Formula & Symmetry & Functional & Calculated smallest vertical gap relative to the band gap E_g, both from DD-RSH-CAM [eV] \\
\hline
CaMg₂P₂ & Pnma & DD-RSH-CAM & 0.27 \\